Computed values

hybrid DFT (HSE06) predicts that La2Pd2Sn [Immm] has a cell volume of 244.2 Å³ and a number of atoms in the cell of 10.
rev-vdW-DF2 gives UB4 [P4/mbm] a cell volume of 193.6 Å³, a number of formula units Z of 4 and a volume per atom of 9.680 Å³.
DFT (r2SCAN) gives RhAlCu4 [P4/mmm] a cell volume of 73.45 Å³ and a number of formula units Z of 1.
SOGGA gives Mg2TiNbIr2Zn2 [P-4m2] a cell volume of 120.5 Å³ and a number of atoms in the cell of 8.
DFT (r2SCAN) gives La2NiRh2 [Cmce] a cell volume (Z = 4) of 412.8 Å³ and a volume per atom of 20.64 Å³.
DFT (r2SCAN) predicts that La5TiSe4 [I4/m] has a cell volume of 594.7 Å³ and a number of atoms in the cell of 20.
PET-OMAD-S (machine-learned potential) predicts that Zr5TaSi4 [P4/m] has a cell volume (10 atoms) of 177.3 Å³ and a volume per atom of 17.73 Å³.
DFT (r2SCAN) predicts that FePS [P21/c] has a cell volume of 156.1 Å³ and a number of atoms in the cell of 12.
r2SCAN+rVV10 gives ScMoSbO6 [Pbca] a cell volume (72 atoms) of 935.3 Å³.
DFT (r2SCAN) gives Ba3In2Si4 [C2/m] a cell volume (Z = 2) of 506.7 Å³.
PET-OMAD-S+D3(BJ) (machine-learned potential) gives RhGa [P213] a cell volume of 106.9 Å³ and a number of formula units Z of 4.
DFT (r2SCAN) predicts that Ag16CuHg7Si8O32 [P2] has a cell volume (Z = 1) of 899.2 Å³ and a volume per atom of 14.05 Å³.
r2SCAN+rVV10 gives fluorite-type tin dioxide a cell volume of 129.1 Å³, a number of atoms in the cell of 12 and a volume per atom of 10.76 Å³.
PBEsol+D3 predicts that LaHI2 [R3m] has a cell volume (hexagonal axes) of 336.9 Å³ and a number of formula units Z of 3.
PBE+U predicts that Cs4Fe3NiF12 [Im-3m] has a cell volume (Z = 2) of 641.6 Å³.
DFT (r2SCAN) predicts that SbGa3N2As2 [P3m1] has a cell volume of 137.6 Å³, a number of formula units Z of 1 and a volume per atom of 17.20 Å³.
EAM (force field) gives A15 Mo3Al [Pm-3n] a cell volume of 131.8 Å³ and a number of formula units Z of 2.
DFT (r2SCAN) predicts that PdNiGe2 [Pmn21] has a cell volume of 118.4 Å³ and a number of atoms in the cell of 8.
r2SCAN+rVV10 gives Cs2HfCl4F2 [C2/m] a cell volume of 516.4 Å³ and a number of atoms in the cell of 18.
PET-OMAD-S (machine-learned potential) gives Hg5Se4Te [R3m] a cell volume (hexagonal axes) of 898.8 Å³ and a number of formula units Z of 3.
DFT (PBEsol) predicts that HfPdRuGa [F-43m] has a cell volume of 246.4 Å³, a number of atoms in the cell of 16 and a volume per atom of 15.40 Å³.
DFT (r2SCAN) gives SiAs (silicon arsenide) [R3m] a cell volume (hexagonal axes) of 286.8 Å³ and a number of formula units Z of 6.
DFT (r2SCAN) predicts that GaAlO3 [R-3] has a cell volume (hexagonal axes) of 271.7 Å³ and a number of formula units Z of 6.
DFT (r2SCAN) gives TaSiC2 [P1] a cell volume (8 atoms) of 93.94 Å³ and a volume per atom of 11.74 Å³.